Calculated properties

vdW-DF2 predicts that MnPS3 (C2/m) has a volume of the conventional unit cell of 449.8 Å³, a number of atoms in the cell of 20 and a volume per atom of 22.49 Å³.
DFT-PBEsol predicts that SnSi4Ge5 (R3m) has a volume of the conventional unit cell (hexagonal axes, 30 atoms) of 677.0 Å³.
PET-OMat-S (machine-learned potential) predicts that the Ca-Mg-Ag compound Ca2Mg3Ag (P63/mmc) has a volume of the conventional unit cell (Z = 2) of 313.6 Å³.
DFT-r2SCAN gives the calcium tin oxide CaSnO3 (C2/c) a volume of the conventional unit cell (40 atoms) of 500.8 Å³ and a volume per atom of 12.52 Å³.
DFT-PBEsol gives the Mg-Ga-Bi compound MgGaBi (F-43m) a volume of the conventional unit cell (12 atoms) of 314.2 Å³.
PET-MAD-S 1.6 (machine-learned potential) gives the titanium silicide TiSi (Cmmm) a volume of the conventional unit cell of 58.07 Å³, a number of atoms in the cell of 4 and a volume per atom of 14.52 Å³.
r2SCAN+rVV10 gives ScF3 (P63/mmc) a volume of the conventional unit cell (8 atoms) of 121.3 Å³.
DFT-r2SCAN predicts that the V-Ir-Al compound VIr6Al5 (Immm) has a volume of the conventional unit cell of 325.4 Å³, a number of atoms in the cell of 24 and a volume per atom of 13.56 Å³.
MACE-MPA-0 (machine-learned potential) gives trigonal Se a volume of the conventional unit cell of 96.44 Å³ and a number of atoms in the cell of 3.
HSE06+D3(BJ) predicts that beta-SeO2 has a volume of the conventional unit cell (12 atoms) of 168.8 Å³.
r2SCAN+rVV10 predicts that the zirconium gallium telluride Zr2Ga5Te2 (I4/mmm) has a volume of the conventional unit cell (Z = 2) of 367.7 Å³.
PET-OMAD-S (machine-learned potential) predicts that the lead aluminum hafnium oxide PbAl2HfO6 (R32) has a volume of the conventional unit cell (hexagonal axes, Z = 3) of 312.1 Å³.
DFT-PBEsol gives ZnGeCSe (I212121) a volume of the conventional unit cell of 266.1 Å³ and a number of formula units Z of 4.
DFT-r2SCAN gives Ga5PSb4 (R3m) a volume of the conventional unit cell (hexagonal axes) of 812.4 Å³ and a number of formula units Z of 3.
DFT-r2SCAN predicts that the mercury sulfide HgS (P63/mmc) has a volume of the conventional unit cell of 104.4 Å³ and a number of formula units Z of 2.
r2SCAN+U predicts that the silver manganese oxide Ag3MnO4 (C2/c) has a volume of the conventional unit cell of 456.3 Å³, a number of atoms in the cell of 32 and a volume per atom of 14.26 Å³.
optB88-vdW predicts that the hafnium ruthenium silicide HfRu2Si2 (I4/mmm) has a volume of the conventional unit cell (10 atoms) of 156.1 Å³.
r2SCAN+rVV10 predicts that the Y-Mg-Ni compound YMg3Ni (P21/m) has a volume of the conventional unit cell of 210.3 Å³ and a number of formula units Z of 2.
SevenNet-l3i5 (machine-learned potential) predicts that Pd5Au4Bi (P4/mmm) has a volume of the conventional unit cell (10 atoms) of 178.7 Å³.
DFT-PBEsol gives the Ta-Cu compound TaCu5 (P-62m) a volume of the conventional unit cell (6 atoms) of 74.68 Å³ and a volume per atom of 12.45 Å³.
rVV10 gives In5Ga3Te2Se6 (Cm) a volume of the conventional unit cell of 971.6 Å³, a number of formula units Z of 2 and a volume per atom of 30.36 Å³.
DFT-PBEsol predicts that BaSrCdMoO6 (F-43m) has a volume of the conventional unit cell of 559.7 Å³ and a number of atoms in the cell of 40.
DFT-HSE06 predicts that Mn6S4SeTe (Cm) (remark: not the ground state) has a volume of the conventional unit cell of 599.2 Å³ and a number of atoms in the cell of 24.
DFT-PBE predicts that SiGeC4P8 (P-43m) has a volume of the conventional unit cell (14 atoms) of 790.8 Å³.
B3LYP gives beta-CdTeO3 a volume of the conventional unit cell (Z = 16) of 1297 Å³.
DFT-r2SCAN predicts that the Co-Hf-Al compound Co2HfAl (Fm-3m) has a volume of the conventional unit cell (Z = 4) of 219.2 Å³.
DFT-r2SCAN gives the V-Mn compound VMn2 (Fd-3m) a volume of the conventional unit cell (24 atoms) of 279.3 Å³.
r2SCAN+SOC predicts that the zirconium niobium titanium nitride Zr3Nb2TiN6 (P3m1) has a volume of the conventional unit cell of 133.8 Å³ and a number of atoms in the cell of 12.
r2SCAN+D3 predicts that Cd(OH)2·H2O (Cmc21) has a volume of the conventional unit cell (Z = 4) of 279.4 Å³.
DFT-r2SCAN gives ScZr6TaC8 (Fm-3m) a volume of the conventional unit cell of 815.4 Å³ and a number of formula units Z of 4.
vdW-DF3-opt2 predicts that VMo2W3 (P4/mmm) has a volume of the conventional unit cell (6 atoms) of 91.82 Å³.
PET-OMAD-S (machine-learned potential) gives In4Sb3As (P-43m) a volume of the conventional unit cell of 263.3 Å³ and a number of formula units Z of 1.